Calculated properties

Meep, on r²SCAN run on Y6Ga2O (P2_1/c) finished: wire-grid extinction ratio (ER) at λ = 248 nm = 20.5 dB, wire-grid transmission for the passed polarisation at 248 nm = 43 %